Calculated properties

CsBiFeCl$_{6}$ in C2 by r2SCAN+U+rVV10 → avg. Bader charge (Cs) 0.90 e, avg. Bader charge (Bi) 1.76 e, avg. Bader charge (Fe) 1.38 e, avg. Bader charge (Cl) -0.67 e
SnW$_{2}$O$_{8}$ in P2/c by DFT-r2SCAN → avg. Bader charge (Sn) 2.68 e, avg. Bader charge (W) 3.09 e, avg. Bader charge (O) -1.11 e
La$_{2}$Rh$_{2}$Ir$_{5}$ in R-3m by DFT-r2SCAN → avg. Bader charge (La) 1.59 e, avg. Bader charge (Rh) -0.19 e, avg. Bader charge (Ir) -0.56 e
W$_{5}$Mo in Cmmm by DFT-r2SCAN → avg. Bader charge (W) -0.03 e, avg. Bader charge (Mo) 0.13 e
Ca$_{3}$Mg$_{2}$Ag$_{7}$ in R-3m by DFT-r2SCAN → avg. Bader charge (Ca) 1.37 e, avg. Bader charge (Mg) 1.37 e, avg. Bader charge (Ag) -0.98 e
CaSn$_{2}$F$_{6}$ in C2/c by DFT-r2SCAN → avg. Bader charge (Ca) 1.71 e, avg. Bader charge (Sn) 1.56 e, avg. Bader charge (F) -0.80 e
Na$_{5}$Ca$_{2}$Fe$_{3}$(PO$_{4}$)$_{6}$ in P1 by r2SCAN+U → avg. Bader charge (Na) 0.90 e, avg. Bader charge (Ca) 1.65 e, avg. Bader charge (Fe) 2.02 e, avg. Bader charge (P) 3.87 e, avg. Bader charge (O) -1.55 e
ScMg$_{2}$Cu$_{3}$ in P4/mmm by DFT-r2SCAN → avg. Bader charge (Sc) 1.50 e, avg. Bader charge (Mg) 1.54 e, avg. Bader charge (Cu) -1.53 e
PrNi4B in P6/mmm by DFT-r2SCAN → avg. Bader charge (Pr) 1.48 e, avg. Bader charge (Ni) -0.28 e, avg. Bader charge (B) -0.35 e
double perovskite LiPr$_{2}$OsO$_{6}$ by DFT-r2SCAN → avg. Bader charge (Li) 0.91 e, avg. Bader charge (Pr) 2.23 e, avg. Bader charge (Os) 2.25 e, avg. Bader charge (O) -1.27 e
Ba$_{8}$RhPd$_{3}$ in C222 by DFT-r2SCAN → avg. Bader charge (Ba) 0.85 e, avg. Bader charge (Rh) -1.77 e, avg. Bader charge (Pd) -1.59 e
Mg$_{3}$RuPd$_{2}$Sn$_{3}$ in P-62m by DFT-r2SCAN → avg. Bader charge (Mg) 1.60 e, avg. Bader charge (Ru) -1.27 e, avg. Bader charge (Pd) -1.47 e, avg. Bader charge (Sn) -0.19 e
NiRhTe$_{4}$ in C2/m by r2SCAN+rVV10 → avg. Bader charge (Ni) 0.08 e, avg. Bader charge (Rh) -0.23 e, avg. Bader charge (Te) 0.04 e
ZnS$_{2}$O$_{6}$F$_{2}$ in P-3 by r2SCAN+rVV10 → avg. Bader charge (Zn) 1.52 e, avg. Bader charge (S) 4.11 e, avg. Bader charge (O) -1.38 e, avg. Bader charge (F) -0.72 e
Ba$_{6}$Sc$_{2}$Al$_{4}$O$_{15}$ in P2/c by DFT-r2SCAN → avg. Bader charge (Ba) 1.56 e, avg. Bader charge (Sc) 2.11 e, avg. Bader charge (Al) 2.54 e, avg. Bader charge (O) -1.58 e
CsDyGeI$_{6}$ in P312 by r2SCAN+rVV10 → avg. Bader charge (Cs) 0.84 e, avg. Bader charge (Dy) 1.90 e, avg. Bader charge (Ge) 0.80 e, avg. Bader charge (I) -0.59 e